DFT results

r²SCAN gives Li2YScAg2In2 (P-4m2) a highest ν_NQR(Sc) of 0.259 MHz, an electric field gradient Vzz at Ag of -1.03 ×10²¹ V/m² and an EFG asymmetry (Ag) of 0.81.

r2SCAN+rVV10 predicts that HfScBa2S6 (Fm-3m) has a highest ν_NQR(S) of 2.38 MHz.